DFT results

YNiIn [#189]; r2SCAN; plasma energy: 3.8 eV; root mean square Fermi speed: 0.34 ×10⁶ m/s; states of both spins at Fermi level: 0.94 per eV per atom; electron phonon coupling lambda: 0.60; transport electron phonon coupling: 0.58; phonon energy below which half of the transport coupling lies: 15 meV